First-principles data

Y2MoO6 (P42/mnm), (100) surface, ending in O over 2 O / DFT-r2SCAN / surface energy per unit area 0.9 J m-2
LaYO2Te (I4mm), (100) surface, 6.0 Å film / DFT-PBEsol / surface energy per unit area 1.2 J m-2
Co3Pd (I4/mmm), (100) surface, 5.4 Å film / MACE-MPA-0 (machine-learned potential) / surface energy per unit area 2.2 J m-2
MgCoO3 (R-3), (0001) surface, 4.5 Å film / optPBE-vdW (remark: doubtful: it includes the strain energy of another functional's geometry) / surface energy per unit area 1.3 J m-2
ZrTa3Al2C2 (11-20) (P3m1), 4.7 Å thick layer / DFT-PBEsol / surface energy per unit area 2.8 J m-2
Li3Rh3Pd2In2 (10-11) (R-3m) / DFT-r2SCAN / surface energy per unit area 1.4 J m-2
AgSbTe (101) (C2/m) / r2SCAN+rVV10 (remark: perhaps lowered by a distortion) / surface energy per unit area 0.4 J m-2
WOs (001) (Pmma) / DFT-r2SCAN / surface energy per unit area 2.6 J m-2